Simulation summary

Formula; Space group; System; Functional; Remark; Result
Y4ScMg5; P4/mmm; -; r²SCAN; -; "Sc-site Vzz 0.41 ×10²¹ V/m²; asymmetry parameter η of the Sc EFG tensor 0.00; magnitude of e²qQ/h at the Sc site 2.17 MHz; highest ν_NQR(Sc) 0.465 MHz"
SrAuZn2Al; Imm2, #44; -; r²SCAN; -; worst-axis ρ0λ 18.0 ×10⁻¹⁶ Ω m²
SnTi2CGe2; I-4m2, #119; at the lattice parameters of SnSi2CGe2; r²SCAN; without LO-TO splitting; highest phonon wavenumber at q = 0 (without LO–TO splitting) 654 cm-1
CaCoP2O7; P21/c, #14; -; r2SCAN+U; -; "convex hull distance ΔE_hull 0.0 meV per atom; density 3.43 g/cc"
In2Ga9Sn; P4/mmm; -; r²SCAN; -; DOS at EF with SOC 0.39 per eV per atom
YRu2; P63/mmc; -; r²SCAN; -; "density 9.14 g/cc; E_compound − E_competing phases -123 meV per atom; cohesive energy Ec 5.89 eV/atom"
In4AlP4As; R3m, #160; -; MACE-MPA-0 (machine-learned potential); -; V/N 25.9 Å³ per atom
Rb3VO2S2; Fmm2, #42; -; r2SCAN+rVV10 shifted to the HSE06 gap; -; "static index of refraction (electronic only) 1.90; ε_inf 3.59; 589 nm refractive index 1.98; double refraction at long wavelengths 0.150; optical birefringence at 589 nm 0.230; Vd 13"
Sr2Bi3; Immm; -; r2SCAN+rVV10; -; "elastic modulus c11 61.1 GPa; elastic modulus c12 39.3 GPa; elastic modulus c13 22.4 GPa; elastic modulus c22 83.2 GPa; elastic modulus c23 8.0 GPa; elastic modulus c33 74.3 GPa"
Ba2Sc2(B2O5)(BO3)2; C2/c, #15; -; r²SCAN; -; magnetic moment 0.00 Bohr magnetons per atom
Fe3IrAl4; Pmmm, #47; -; r²SCAN; -; "modulus of rigidity (G) 75.3 GPa; Young's modulus 191 GPa; Poisson's ratio (μ) 0.27; density 7.58 g/cc; bulk modulus (K) 131 GPa; elastic anisotropy index Aᵁ 3.1"
CsHgBi; P21/m, #11; -; r²SCAN; -; "density 6.41 g/cc; E_compound − E_competing phases 57 meV per atom; cohesive energy Ec 1.50 eV/atom"
La6GeP2Te3; C2/m, #12; -; r2SCAN+rVV10; -; "modulus of rigidity (G) 37.1 GPa; Young's modulus 93.6 GPa; Poisson's ratio (μ) 0.26; density 6.00 g/cc; bulk modulus (K) 65.5 GPa; elastic anisotropy index Aᵁ 1.5"
BeGeP2; I-42d, #122; germanium on the beryllium site, defect formation energy minimized over growth conditions; r2SCAN with HSE06 band edges; further charges may be stable; "ΔEf(q = +2) with the Fermi energy at the VBM -0.86 eV; ΔEf(q = +1) with the Fermi energy at the VBM 0.56 eV; ΔEf(q = 0) with the Fermi energy at the VBM 2.13 eV"
SrNiGe2; Cmcm, #63; -; r²SCAN; -; "volume-normalized absorption cross section of a small nanosphere in water (400–700 nm) 20 μm²/μm³; volume-normalized absorption cross section of a small nanosphere in water (700–1350 nm) 8.8 μm²/μm³"
Ag(110) (Fm-3m)/K2PtCl4(100) (P4/mmm) interface; -; -; r2SCAN+rVV10; this method failed a lab check: work of separation; work of separation 0.377 J m⁻²
Ti4RhC2S; P-6m2, #187; -; r²SCAN; -; V/N 12.6 Å³ per atom
CoPt(001) (P4/mmm)/BaO(100) (Fm-3m) interface; -; -; r2SCAN+rVV10; this method failed a lab check: work of separation; work of separation 1.14 J m⁻²
Hf2NbB2; P4/mbm, #127; -; r²SCAN; -; "Fermi-level DOS projected onto Hf 5d orbitals (per eV per Hf atom) 0.69; Fermi-level DOS projected onto Nb 4d orbitals (per eV per Nb atom) 1.60; Fermi-level DOS projected onto B 2p orbitals (per eV per B atom) 0.22"
thortveitite-type Mg2As2O7; -; -; HSE; -; computed band gap 5.58 eV
CuInS2; Pnma, #62; -; r²SCAN; -; "Cu-site Vzz -5.96 ×10²¹ V/m²; asymmetry parameter η of the Cu EFG tensor 0.19; magnitude of e²qQ/h at the Cu site 31.7 MHz; highest ν_NQR(Cu) 16.0 MHz; In-site Vzz 2.08 ×10²¹ V/m²; asymmetry parameter η of the In EFG tensor 0.81"
YAl7N8; Cm, #8; -; r2SCAN with independent particles and HSE06's gap, at 589 nm; -; "birefringence at 589 nm (if below the direct band gap) 0.014; sub-direct-gap refractive index n(589 nm) 2.13"
ZrNb4; C2/m; -; r²SCAN; -; D(EF) 1.49 per eV per atom
LaY2LuO6; R3, #146; zirconium substitutional on yttrium (site 1 of 2), 1 in every 6 substituted; MVS; -; "net μ_spin per cell 1.017 Bohr magnetons; highest spin magnetic moment among all atomic sites 0.281 Bohr magnetons"
Ga4BAs2Sb3; Imm2, #44; -; SevenNet-0+D3(BJ) (machine-learned potential); -; bulk elastic modulus 60 GPa
LaIn3; Pm-3m, #221; -; r²SCAN; -; "La-projected ⟨ωph⟩ 113 cm-1; In-projected ⟨ωph⟩ 83 cm-1"
SrPb2SiCl2; C2/m; -; HISS; -; computed band gap 0.00 eV
CaYIr3Zn; R3m, #160; -; r²SCAN; -; formation energy -0.65 eV/atom
amorphous Na6.1O62.5K6.7Ba3.8P20.9; -; -; r2SCAN+rVV10; a learned potential made the glass; density 2.91 g/cc
ZrSi2-type HfSi2; -; (010) in-plane biaxial strain of +0.5%; HSE; -; lowest optical-branch frequency at the BZ center (negative for an imaginary mode) 108.5 cm-1
Pb2Pd(SeO3)2Cl2; P21/c, #14; -; r²SCAN; -; average energy of the polar longitudinal-optic modes 28 meV
keutschite (AgCu2AsS4); -; sulfur vacancy defect, defect formation energy minimized over growth conditions; r2SCAN with HSE06 band edges; further charges may be stable; ΔEf(q = 0) with the Fermi energy at the VBM 0.76 eV